| Formula | Space group | Case | Theory | Remark | Result |
|---|---|---|---|---|---|
| Ga3BNAs3 | Pmm2 | - | DFT-PBEsol | - | shear modulus (Hill average) 59.14 GPa; Young's modulus (Hill average) 148.3 GPa; Poisson's ratio (Hill average) 0.254; Vickers hardness (empirical estimate) 8.930 GPa; longitudinal speed of sound in a polycrystal 5.672 km/s; transverse speed of sound in a polycrystal 3.256 km/s |
| tetragonal AlBeIr | I4mm, tetragonal | - | DFT-r2SCAN | - | shear modulus 118.2 GPa; Young's modulus 297 GPa |
| P42/nmc ZrO2(101) on P-3m1 CaZn2As2(0001) | - | - | r2SCAN+rVV10 with HSE06 band edges | - | valence offset (film less substrate) -4.24 eV; conduction offset (film less substrate) 0.24 eV |
| tetragonal Au3MgBa2As4 | P-4m2, tetragonal | - | DFT-r2SCAN | - | states at the Fermi level 0.19 per eV per atom |
| orthorhombic AuYBaSe2S | Cmcm, orthorhombic | - | r2SCAN+rVV10 | - | field gradient Vzz (Se) 18.0 ×10²¹ V/m²; field gradient's asymmetry (Se) 0.09; field gradient Vzz (S) -6.14 ×10²¹ V/m²; field gradient's asymmetry (S) 0.85; quadrupole coupling size (S) 10.3 MHz; highest NQR line (S) 5.74 MHz |
| SrYIn2 | P4/mmm | - | DFT-r2SCAN | - | permittivity at 633 nm (ε1) -2.8; permittivity at 633 nm (ε2) 26 |
| monoclinic RuLuSr2O6 | P21/c, monoclinic | - | DFT-HSE06 | - | calculated band gap with spin-orbit coupling 2.32 eV |
| rhombohedral CuSr2O2Br | R-3m, rhombohedral | missing bromine atom (V_{Br}) | r2SCAN with HSE06 band edges | - | zero phonon line (hole capture at charge 0) 2.73 eV; relaxation energy (hole capture at charge 0) 0.71 eV; mean phonon energy (hole capture at charge 0) 26 meV; lower bound on the Huang Rhys factor (hole capture at charge 0) 27.3; classical barrier to nonradiative capture (hole capture at charge 0) 1.43 eV; emission peak if radiative (hole capture at charge 0) 2.02 eV |
| rhombohedral NbBi6O12 | R-3, rhombohedral | - | DFT-r2SCAN | has imaginary modes; without LO-TO splitting | highest zone-center phonon frequency 743 cm⁻¹ |
| cobalt (0001) on zinc blende-type silicon carbide (110) | - | - | r2SCAN+rVV10 | - | spacing 1.81 Å |
| orthorhombic Ni5ScGe2 | Immm, orthorhombic | - | DFT-r2SCAN | - | width of hyperbolic range 0.00 eV; mean interband ε2 from 800 to 2500 nm 48 |
| monoclinic U2PaLi3Se6 | C2/m, monoclinic | - | DFT-r2SCAN | - | nearest neighbours (Li–Se) 2.82 Å; nearest neighbours (Pa–Se) 2.90 Å; nearest neighbours (U–Se) 2.94 Å |
| tetragonal Al5AgTe8 | P-42m, tetragonal | - | r2SCAN+rVV10 | - | mean electron effective mass 0.52 electron masses |
| Sc3Ag4 | I4/mmm | (001) surface, ending in Sc over Ag, Ag, Sc and Ag | DFT-r2SCAN | - | moment within spheres of topmost atoms (Sc) 0.05 μB |
| tetragonal Al2GaAgAs2Te2 | P-4m2, tetragonal | carriers: electrons | PBEsol, with HSE06's band energies | - | electron mobility from full matrix elements, along the best axis 2100 cm²/(V s); electron mobility in the basal plane, where the crystal is tetragonal, trigonal or hexagonal 2100 cm²/(V s); electron mobility along c, where the crystal is tetragonal, trigonal or hexagonal 1600 cm²/(V s); weighted electron mobility 96 cm²/(V s); momentum relaxation time of electrons 160 fs; size of the Seebeck coefficient with 10¹⁸ electrons per cm³, by that model 210 μV/K |
| monoclinic Cs2KCoC6N6 | P21/c, monoclinic | - | DFT-r2SCAN | - | electrons per atom (filled shells, C 2p) 2.5; band centre from the valence band top (filled shells, C 2p) -2.67 eV; electrons per atom (filled shells, N 2p) 3.7; band centre from the valence band top (filled shells, N 2p) -1.86 eV |